crystal	space group	functional	remark	result
amorphous 40.8Ta$_2$O$_5$-43.7PbO-15.5GeO$_2$ (mol%)	-	r2SCAN+rVV10	a learned potential made the glass	material density 7.424 g/cc; elastic modulus (E) 57.394 GPa; average cation coordination number 5.478; mean bond length ⟨d⟩ 2.119 Å; formation energy relative to the pure elements -2.552 eV per atom
Cs2Au2TiS4	C222	r²SCAN	-	D$_{calc}$ 5.616 g/cc; ⟨d$_{NN}$⟩ 2.625 Å; a 5.979 Å; unit cell dimension b 13.87 Å; length of lattice vector c 5.959 Å; Au–neighbour distance averaged over the 4 closest atoms 2.530 Å
Sc$_6$Pd$_5$Si	Cmmm, orthorhombic	r²SCAN	-	D$_{calc}$ 6.42 g/cc
amorphous Nb53Ti47 oxide	-	r2SCAN+rVV10	a learned potential made the glass	material density 4.23 g/cc
TiPd$_2$Al$_3$	P4/mmm, tetragonal	r²SCAN	-	D$_{calc}$ 6.36 g/cc; ΔE vs. competing phases 29 meV/atom; energy of cohesion 4.69 eV per atom; density of states at the Fermi level 0.38 per eV per atom
ArSe2	R-3	r2SCAN+rVV10	-	D$_{calc}$ 2.69 g/cc; ΔE vs. competing phases 109 meV/atom; energy of cohesion 1.73 eV per atom
amorphous 59.4SiO$_2$-14.3Al$_2$O$_3$-26.3ZrO$_2$ (mol%)	-	r2SCAN+rVV10	a learned potential made the glass	material density 3.09 g/cc
ilmenite-type TlSbO$_3$	R$\bar{3}$, rhombohedral	r2SCAN+rVV10	-	D$_{calc}$ 7.21 g/cc; ΔE vs. competing phases -82 meV/atom; energy of cohesion 4.17 eV per atom
Heusler Co$_2$FeSi	-	OFR2	-	D$_{calc}$ 7.76 g/cc; density of states at the Fermi level 0.57 per eV per atom
Ni7S16	R-3	r²SCAN	-	D$_{calc}$ 4.23 g/cc; ΔE vs. competing phases 16 meV/atom; energy of cohesion 3.85 eV per atom; density of states at the Fermi level 0.20 per eV per atom
NbNF$_2$	P2$_1$/c, monoclinic	r2SCAN+rVV10	-	D$_{calc}$ 5.10 g/cc; ΔE vs. competing phases 1 meV/atom; energy of cohesion 5.81 eV per atom
amorphous Ge$_{26}$Se$_{40}$Te$_{34}$	-	r2SCAN+rVV10	a learned potential made the glass	material density 4.77 g/cc